Calculated properties

Compound & Symmetry & Theory & Result \\
\hline
LaI2 & I4/mmm & PBE+D3 & unit cell volume (6 atoms) 215.1 Å³ \\
FePdSbO5 & P-1 & r²SCAN+U+rVV10 & unit cell volume 361.3 Å³; number of formula units Z 4 \\
Ca3MnTa3N8 & R-3m & r2SCAN meta-GGA & unit cell volume (hexagonal axes, 45 atoms) 555.3 Å³; volume per atom 12.34 Å³ \\
Ta6GeSi2 & P-62m & PET-OMat-S (machine-learned potential) & unit-cell volume 150.6 Å³; number of formula units Z 1; volume per atom 16.73 Å³ \\
Rb3Sc3HfS8 & R-3m & r²SCAN+rVV10 & cell volume V (hexagonal axes) 1131 Å³; number of formula units Z 3 \\
Si$_3$Y$_2$ & C2/m & r2SCAN meta-GGA & conventional cell volume 198.6 Å³; number of formula units Z 2 \\
Sr2Au2SiGe & Pmm2 & PET-OMat-S (machine-learned potential) & volume of the conventional unit cell 151.5 Å³; number of formula units Z 1 \\
GaRbTe$_2$ & I4/mcm & DFT (PBEsol) & volume of the conventional unit cell 527.7 Å³; number of atoms in the cell 16 \\